With Boltzmann transport with scattering in proportion to the density of states (r2SCAN's bands fitted to HSE06's, with spin-orbit coupling), we obtain for BeO (beryllia) (Pnnm) (temperature: 300, bands: hse06, doping: 19) a Seebeck coefficient at room temperature and an electron concentration of 10¹⁹ cm⁻³ (scattering rate proportional to the DOS) of -186 μV/K and a p-type Seebeck coefficient S (10¹⁹ cm⁻³, 300 K, DOS-proportional scattering) of 296 μV/K.